DFT results

| Crystal | Space group | Method | Result |
|---|---|---|---|
| trigonal PbNbVO6 (lead niobium vanadium oxide) | P3 | r2SCAN shifted to the HSE06 gap | optical absorption edge at 1 μm⁻¹ (direct transitions only) 3.27 eV; calculated energy difference ΔE (absorption onset minus band gap) 0.32 eV; optical absorption edge at 10 μm⁻¹ (direct transitions only) 3.58 eV; direct contribution to the absorption coefficient at 589 nm 0.00 per μm; maximum theoretical PV efficiency for a 0.5-micrometer-thick absorber (direct absorption only) 2.1 % |
| monoclinic RbCdMnCl5 (rubidium cadmium manganese chloride) | C2/c | r2SCAN+U+rVV10 shifted to the HSE06 gap | optical absorption edge at 1 μm⁻¹ (direct transitions only) 4.75 eV; calculated energy difference ΔE (absorption onset minus band gap) 0.23 eV; optical absorption edge at 10 μm⁻¹ (direct transitions only) 5.41 eV; direct contribution to the absorption coefficient at 589 nm 0.00 per μm; maximum theoretical PV efficiency for a 0.5-micrometer-thick absorber (direct absorption only) 0.0 % |
| α-Gd2NCl3 | - | r2SCAN shifted to the HSE06 gap | optical absorption edge at 1 μm⁻¹ (direct transitions only) 4.78 eV; calculated energy difference ΔE (absorption onset minus band gap) 0.05 eV; optical absorption edge at 10 μm⁻¹ (direct transitions only) 4.93 eV; direct contribution to the absorption coefficient at 589 nm 0.00 per μm; maximum theoretical PV efficiency for a 0.5-micrometer-thick absorber (direct absorption only) 0.0 % |
| monoclinic C12H12Br2CdN2 | C2/c | r2SCAN+rVV10 shifted to the HSE06 gap | optical absorption edge at 1 μm⁻¹ (direct transitions only) 3.77 eV; calculated energy difference ΔE (absorption onset minus band gap) 0.03 eV; optical absorption edge at 10 μm⁻¹ (direct transitions only) 4.25 eV; direct contribution to the absorption coefficient at 589 nm 0.00 per μm; maximum theoretical PV efficiency for a 0.5-micrometer-thick absorber (direct absorption only) 0.2 % |
| tetragonal RbNaS (rubidium sodium sulfide) | P4/nmm | r2SCAN+rVV10 shifted to the HSE06 gap | optical absorption edge at 1 μm⁻¹ (direct transitions only) 3.57 eV; calculated energy difference ΔE (absorption onset minus band gap) 0.10 eV; optical absorption edge at 10 μm⁻¹ (direct transitions only) 4.49 eV; direct contribution to the absorption coefficient at 589 nm 0.00 per μm; maximum theoretical PV efficiency for a 0.5-micrometer-thick absorber (direct absorption only) 0.9 % |
| triclinic C10H10Cl2N2O | P-1 | r2SCAN+rVV10 shifted to the HSE06 gap | optical absorption edge at 1 μm⁻¹ (direct transitions only) 4.86 eV; calculated energy difference ΔE (absorption onset minus band gap) 0.10 eV; optical absorption edge at 10 μm⁻¹ (direct transitions only) 5.07 eV; direct contribution to the absorption coefficient at 589 nm 0.00 per μm; maximum theoretical PV efficiency for a 0.5-micrometer-thick absorber (direct absorption only) 0.0 % |
| BiInV2O8 | P-3m1 | r2SCAN shifted to the HSE06 gap + spin-orbit coupling | optical absorption edge at 1 μm⁻¹ (direct transitions only) 3.78 eV; calculated energy difference ΔE (absorption onset minus band gap) 0.22 eV; optical absorption edge at 10 μm⁻¹ (direct transitions only) 4.01 eV; direct contribution to the absorption coefficient at 589 nm 0.00 per μm; maximum theoretical PV efficiency for a 0.5-micrometer-thick absorber (direct absorption only) 0.3 % |
| orthorhombic tantalum oxide trifluoride | Cmcm | r2SCAN+rVV10 shifted to the HSE06 gap | optical absorption edge at 1 μm⁻¹ (direct transitions only) 4.85 eV; calculated energy difference ΔE (absorption onset minus band gap) 0.00 eV; direct contribution to the absorption coefficient at 589 nm 0.00 per μm; maximum theoretical PV efficiency for a 0.5-micrometer-thick absorber (direct absorption only) 0.0 % |